compound  symmetry  theory  result
In5PSb4  R3m  LDA  unit cell volume (hexagonal axes) 954.9 Å³; number of atoms in the cell 30; volume per atom 31.83 Å³
Ta₇Ru intermetallic  Im-3m, cubic  HSE06  unit cell volume (Z = 2) 277.2 Å³
Sn3Si5  Pmm2  PET-OMat-S (machine-learned potential)  unit cell volume 205.3 Å³; number of formula units Z 1
Gd₃NCl₆  C2/m, monoclinic  r2SCAN+rVV10  unit cell volume 952.8 Å³; number of formula units Z 4
Li2BeH(NH2)3  P1  HSE06  unit cell volume 113.1 Å³; number of atoms in the cell 13; volume per atom 8.700 Å³
Mg2BN2Cl  C2/c  PBEsol  unit cell volume 355.7 Å³; number of atoms in the cell 24; volume per atom 14.82 Å³
Ni₂Pd₇ intermetallic  Fmmm, orthorhombic  EAM (force field)  unit cell volume 506.9 Å³; number of atoms in the cell 36
double perovskite Ba₂MgTeO₆  -  r2SCAN+rVV10  unit cell volume 532.8 Å³; number of formula units Z 4; volume per atom 13.32 Å³
Rb₃In₂Bi₃ intermetallic  Cmcm, orthorhombic  r2SCAN+rVV10  unit cell volume (32 atoms) 1223 Å³; volume per atom 38.21 Å³
Au₄Ag₄Sn intermetallic  I4/mmm, tetragonal  PBEsol  unit cell volume 313.6 Å³; number of atoms in the cell 18; volume per atom 17.42 Å³
HfTeSe4  C2/m  optB88-vdW  unit cell volume (12 atoms) 327.5 Å³
Cs3MnO4  I-42m  r2SCAN+U  unit cell volume (Z = 2) 382.2 Å³
quartz (SiO₂)  P3₂21, trigonal  r2SCAN  unit cell volume 113.8 Å³; number of formula units Z 3; volume per atom 12.65 Å³
Ga₄PAs₂Sb  Pmm2, orthorhombic  PBEsol  unit cell volume 186.5 Å³; number of atoms in the cell 8
CH₄N₂O  P4/nmm, tetragonal  HSE06+D3(BJ)  unit cell volume 141.9 Å³; number of formula units Z 2; volume per atom 8.871 Å³
WSi  Cmmm  LDA  unit cell volume 56.16 Å³; number of formula units Z 2; volume per atom 14.04 Å³
Sn₃C₃Si₂  P3m1, trigonal  PET-MAD-S 1.6 (machine-learned potential)  unit cell volume (Z = 1) 133.2 Å³; volume per atom 16.65 Å³
NaCuFe2O4  P21  r2SCAN+rVV10  unit cell volume (Z = 2) 219.8 Å³
Sc₃InN₄ (scandium indium nitride)  Pm-3m, cubic  PBEsol  unit cell volume 92.59 Å³; number of atoms in the cell 8
Sr3Ni4As4  Immm  r2SCAN  unit cell volume (Z = 2) 426.6 Å³; volume per atom 19.39 Å³
face-centered cubic Ru  -  r2SCAN  unit cell volume (4 atoms) 54.51 Å³
ZrPtSSe₃  Cm, monoclinic  HSE06+D3  unit cell volume 273.0 Å³; number of formula units Z 2
Bi2S2Se  R3m  LDA  unit cell volume (hexagonal axes) 381.6 Å³; number of atoms in the cell 15
CoSb₂O₆  P4₂/mnm, tetragonal  revPBE  unit cell volume 215.5 Å³; number of atoms in the cell 18
chalcopyrite CuAlS₂  I-42d, tetragonal  optB86b-vdW  unit cell volume (Z = 4) 295.7 Å³
Li₃Pt₂Sb₂ (lithium platinum antimonide)  P-4m2, tetragonal  r2SCAN  unit cell volume 120.8 Å³; number of atoms in the cell 7; volume per atom 17.25 Å³
MgCdZn₂S₄ (magnesium cadmium zinc sulfide)  I-4m2, tetragonal  r2SCAN  unit cell volume 283.6 Å³; number of formula units Z 2
lithiotantite (LiTa₃O₈)  -  vdW-DF-cx  unit cell volume (Z = 4) 547.2 Å³; volume per atom 11.40 Å³
La12Ni6Ge  Im-3  r2SCAN  unit cell volume (38 atoms) 1045 Å³; volume per atom 27.51 Å³
Ce₂Os₂Si₂C  C2/m, monoclinic  r2SCAN  unit cell volume 253.0 Å³; number of atoms in the cell 14
NaBaZr₂O₆ (sodium barium zirconium oxide)  P4/mmm, tetragonal  r2SCAN  unit cell volume 146.0 Å³; number of formula units Z 1
Zn₂SeTe  R3m, rhombohedral  r2SCAN  unit cell volume (hexagonal axes) 304.5 Å³; number of formula units Z 3